hexagonal close-packed Zn by PET-MAD-S 1.6 (machine-learned potential) => conventional cell volume 30.21 Å³, number of atoms in the cell 2
monoclinic Ag3TeS3 [#11] by optB88-vdW => conventional cell volume 333.8 Å³, number of atoms in the cell 14
Ca2Sb2O7 [Imma] by r2SCAN => conventional cell volume 559.7 Å³, number of atoms in the cell 44
trigonal Co2Si2Ge [#164] by HSE12 => conventional cell volume 59.62 Å³, number of atoms in the cell 5
cubic NbLaSr2O6 [#225] by r2SCAN => conventional cell volume 637.4 Å³, number of formula units Z 4
Ca2TbCr3Te4 [P4mm] by r2SCAN => conventional cell volume (Z = 1) 266.9 Å³
tetragonal Ga2ZnLa [#123] by r2SCAN => conventional cell volume (4 atoms) 87.46 Å³
orthorhombic GaBNAs [#26] by PET-OMat-S (machine-learned potential) => conventional cell volume (8 atoms) 104.1 Å³, volume per atom 13.01 Å³
monoclinic ZrSi5N8 [#6] by PBEsol => conventional cell volume (14 atoms) 160.7 Å³
Co3Ni3Cu [Pmma] by r2SCAN => conventional cell volume (28 atoms) 301.3 Å³
hexagonal CoTiGe [#189] by MACE-MPA-0 (machine-learned potential) => conventional cell volume 123.9 Å³, number of formula units Z 3
Pt3Ni [Pmmm] by r2SCAN => conventional cell volume (4 atoms) 57.38 Å³
rhombohedral SnInAu [#166] by PBEsol => conventional cell volume (hexagonal axes) 432.0 Å³, number of atoms in the cell 18, volume per atom 24.00 Å³
rhombohedral Ga2In3AsSb4 [#160] by PBEsol+D3(BJ) => conventional cell volume (hexagonal axes) 895.8 Å³, number of formula units Z 3, volume per atom 29.86 Å³
orthorhombic Al2BaGe2 [#69] by PBEsol => conventional cell volume (Z = 4) 453.0 Å³
trigonal CoTmBr [#164] by r2SCAN+rVV10 => conventional cell volume 136.8 Å³, number of atoms in the cell 6
tetragonal SnGa4Sb2Se [#121] by r2SCAN => conventional cell volume (16 atoms) 446.3 Å³
monoclinic AlTlHg2Cl4 [#8] by r2SCAN => conventional cell volume (Z = 2) 520.0 Å³
tetragonal Ru3Zr2Hf [#123] by PBEsol => conventional cell volume 100.6 Å³, number of atoms in the cell 6
CuPt-type Ga2AsSb by MACE-MPA-0 (machine-learned potential) => conventional cell volume (hexagonal axes) 321.6 Å³, number of formula units Z 3
tetragonal TiZr2MgN4 [#131] by r2SCAN => conventional cell volume (16 atoms) 176.3 Å³
monoclinic NiSr2P2O8 [#12] by PBE+U => conventional cell volume (Z = 2) 384.3 Å³, volume per atom 14.78 Å³
monoclinic WSr3O6 [#9] by HSE06 => conventional cell volume 1718 Å³, number of formula units Z 12, volume per atom 14.32 Å³
monoclinic Na2GeTaO5F [#7] by r2SCAN => conventional cell volume (20 atoms) 223.0 Å³, volume per atom 11.15 Å³
trigonal Pd2VTe4Se2 [#156] by PBE+D3(BJ) => conventional cell volume (9 atoms) 203.5 Å³, volume per atom 22.62 Å³
LuY7O12 [I212121] by r2SCAN => conventional cell volume 1184 Å³, number of formula units Z 4
sphalerite (ZnS) by r2SCAN+rVV10 => conventional cell volume (Z = 4) 154.9 Å³
tetragonal IrCoCaAs2 [#119] by r2SCAN => conventional cell volume (10 atoms) 176.7 Å³
cubic NbZr3C4 [#221] by r2SCAN => conventional cell volume 100.5 Å³, number of atoms in the cell 8, volume per atom 12.56 Å³
orthorhombic Bi2PbO4 [#63] by optB86b-vdW => conventional cell volume 497.0 Å³, number of formula units Z 4
InBi [P63mc] by r2SCAN => conventional cell volume 154.3 Å³, number of formula units Z 2
monoclinic HgCu2Cl2Br2 [#5] by PET-OMAD-S+D3(BJ) (machine-learned potential) => conventional cell volume (14 atoms) 324.1 Å³